{"compound": "defect chalcopyrite ZnGa2S4", "space_group": "I-4", "system": "Mg on Ga's site, site 2b at 0 0 0.5, in the growth that favours it most", "method": "r2SCAN with HSE06 band edges", "remark": "further charges may be stable", "formation energy at the VBM for charge state +1 [eV]": 1.72, "formation energy at the VBM for charge state 0 [eV]": 1.51, "formation energy at the VBM for charge state -1 [eV]": 2.21}
{"compound": "rhombohedral NaN3", "method": "HSE06", "computed largest gap near EF [eV]": 5.349, "computed HOMO-LUMO energy gap ΔEHL [eV]": 5.349}
{"compound": "ZnC4H4S4", "space_group": "C2", "method": "PBEsol", "G_VRH [GPa]": 9.37, "VRH-averaged elastic modulus E [GPa]": 24.09, "Poisson's ratio νH in the Hill approximation": 0.286, "polycrystalline P-wave velocity [km s⁻¹]": 4.027, "transverse sound velocity vt of the polycrystalline aggregate [km s⁻¹]": 2.205}
{"compound": "SrCuInS3", "space_group": "P21/m", "method": "r²SCAN", "NN Cu–S separation [Å]": 2.34, "NN In–S separation [Å]": 2.59, "NN Sr–S separation [Å]": 3.05}
{"compound": "B2 TiCo", "space_group": "Pm-3m", "system": "+3% biaxial strain in the (110) plane", "method": "LDA", "remark": "doubtful", "strain energy [meV per atom]": 14.62, "half-trace of the in-plane stress tensor (compression negative) [GPa]": 6.347}
{"compound": "ML gallium telluride contacted by platinum ditelluride", "method": "r2SCAN+rVV10", "work of separation without relaxation [J m⁻²]": 0.292, "monolayer–substrate separation [Å]": 3.35, "contact work function [eV]": 4.41, "vacuum-level shift ΔE_vac upon sheet adsorption [eV]": -0.0843}
{"compound": "trigonal KLiSO4", "method": "r²SCAN", "remark": "signs depend on the cell's orientation", "piezoelectric stress constant (e11) [C/m2]": 0.09, "piezoelectric stress constant (e15) [C/m2]": 0.10, "piezoelectric stress constant (e31) [C/m2]": 0.11, "piezoelectric stress constant (e33) [C/m2]": -0.21}
{"compound": "Cs3YAc2O6", "space_group": "C2/m", "method": "r²SCAN", "formation energy [eV/atom]": -2.77}
{"compound": "VFeRuAl", "space_group": "F-43m", "method": "HSE06", "optical dielectric constant": 25.2, "refractive index": 5.02, "birefringence": 0.000, "R (below Eg)": 0.446, "electronic polarisability [Å³ per formula unit]": 10.5}
{"compound": "Y5Sb4Se", "space_group": "Immm", "method": "r²SCAN", "shear modulus of elasticity [GPa]": 43, "modulus of elasticity in tension [GPa]": 105}
{"compound": "CsPdH3", "space_group": "P63/mmc", "method": "r²SCAN", "avg. Bader charge (Cs) [e]": 0.78, "avg. Bader charge (Pd) [e]": 0.04, "avg. Bader charge (H) [e]": -0.28}
{"compound": "C6H12Cl6N8O2P6", "space_group": "P-1", "method": "r2SCAN+rVV10", "shear modulus of elasticity [GPa]": 6.1, "modulus of elasticity in tension [GPa]": 15.9, "transverse contraction ratio": 0.30, "theoretical density [g/cm³]": 2.04, "B [GPa]": 13.0, "A^U": 4.2}